* TaFeCoAl (space group F-43m): r2SCAN+SOC m$_{orb}$(Co) for M ∥ c 0.059 μB, orbital magnetic moment of cobalt with spins along the a axis 0.050 μB
* HfZrFe$_{4}$ (space group No. 216): r2SCAN+SOC orbital magnetic moment of hafnium with spins along the a axis -0.030 μB, orbital magnetic moment of zirconium with spins along the a axis -0.020 μB, orbital magnetic moment of iron with spins along the a axis 0.042 μB
* Fe2CoSi (space group Immm): r2SCAN+SOC m$_{orb}$(Co) for M ∥ c 0.038 μB, Co orbital moment for magnetization along the b axis 0.055 μB
* Sc$_{12}$MgCo$_{6}$ (space group No. 204): r2SCAN+SOC orbital magnetic moment of scandium with spins along the a axis -0.003 μB, orbital magnetic moment of cobalt with spins along the a axis 0.031 μB
* Fe$_{3}$SnGe$_{2}$ (space group No. 191): r2SCAN+SOC m$_{orb}$(Sn) for M ∥ c 0.001 μB
* Mn4CuAlC2 (space group P-6m2): r2SCAN+SOC m$_{orb}$(Cu) for M ∥ c 0.013 μB, orbital magnetic moment of copper with spins along the a axis 0.013 μB
* CuCoOS (space group No. 11): r2SCAN+SOC Cu orbital moment for magnetization along the b axis 0.025 μB, Co orbital moment for magnetization along the b axis 0.085 μB, O orbital moment for magnetization along the b axis 0.000 μB
* RbPbVBr$_{6}$ (space group No. 5): r2SCAN+SOC orbital moment μ$_{L}$ of V for spins parallel to [1 0 −0.06] -0.037 μB, V orbital moment for magnetization along the b axis -0.038 μB
* Mn$_{4}$AuGeC$_{2}$ (space group No. 187): r2SCAN+SOC m$_{orb}$(Au) for M ∥ c 0.029 μB, orbital magnetic moment of gold with spins along the a axis 0.043 μB
* V2MoRu3 (space group P4/mmm): r2SCAN+SOC m$_{orb}$(V) for M ∥ c 0.003 μB, m$_{orb}$(Mo) for M ∥ c -0.005 μB, orbital magnetic moment of vanadium with spins along the a axis -0.001 μB, orbital magnetic moment of molybdenum with spins along the a axis -0.002 μB
* ZrMnAs$_{2}$ (space group No. 129): r2SCAN+SOC m$_{orb}$(Zr) for M ∥ c -0.001 μB
* HfTiMnIn (space group No. 99): r2SCAN+SOC m$_{orb}$(Ti) for M ∥ c -0.009 μB